Computed values

According to r2SCAN+rVV10, trigonal Zn<sub>2</sub>Nb<sub>2</sub>Te<sub>5</sub> [P-3m1, No. 164] has a unit-cell volume of 216.8 Å³ and a number of formula units Z of 1. At the GFN1-xTB (tight binding) level, rhombohedral B<sub>7</sub>N<sub>3</sub>As<sub>2</sub>Sb<sub>2</sub> [R3m, No. 160] shows a unit cell volume (hexagonal axes) of 472.0 Å³ and a number of atoms in the cell of 42. According to vdW-DF-C09, orthorhombic HfZrW<sub>2</sub>Mo<sub>2</sub> [Imm2, No. 44] has a cell volume V of 215.6 Å³, a number of atoms in the cell of 12 and a volume per atom of 17.97 Å³. According to r2SCAN, Ti2IrSi2 [Immm] has a conventional cell volume of 147.3 Å³ and a number of formula units Z of 2. At the PBEsol level, LuMn2AlAs [I4mm] shows a cell volume of 157.9 Å³ and a number of atoms in the cell of 10. At the PBE level, Ho2NdMn13B2 [C222] shows a unit cell volume of 499.3 Å³ and a number of formula units Z of 2. At the r2SCAN-L level, FrPdH2 [Cmcm] shows a unit-cell volume (16 atoms) of 369.1 Å³ and a volume per atom of 23.07 Å³. At the r2SCAN+rVV10 level, Cs2LaCuCl6 [Fm-3m] shows a cell volume V (40 atoms) of 1176 Å³. At the vdW-DF2 level, HfTi2SiO8 [Pm] shows a volume of the unit cell of 132.1 Å³ and a number of formula units Z of 1. According to r2SCAN, MgCdSe2 [Pna21] has a conventional cell volume of 440.5 Å³ and a number of atoms in the cell of 16. At the PET-MAD-S 1.6 (machine-learned potential) level, trigonal InAl<sub>2</sub>As<sub>3</sub> [P3m1, No. 156] shows a unit cell volume (Z = 2) of 296.3 Å³ and a volume per atom of 24.69 Å³. At the r2SCAN+rVV10 level, Ba2CoNaN [P4/mmm] shows a cell volume V (Z = 1) of 123.8 Å³. According to r2SCAN+rVV10, CaS2O3·6H2O [P-1] has a volume of the conventional unit cell of 436.3 Å³ and a number of formula units Z of 2. At the r2SCAN level, orthorhombic Zn<sub>3</sub>HgS<sub>4</sub> [Cmmm, No. 65] shows a unit-cell volume of 282.5 Å³ and a number of formula units Z of 2. According to r2SCAN, orthorhombic Ag<sub>2</sub>SeO<sub>4</sub> [Fddd, No. 70] has a unit-cell volume of 825.4 Å³ and a number of atoms in the cell of 56. At the r2SCAN level, triclinic BiHf<sub>4</sub>Zr<sub>3</sub>O<sub>16</sub> [P1, No. 1] shows a cell volume (Z = 2) of 554.4 Å³ and a volume per atom of 11.55 Å³.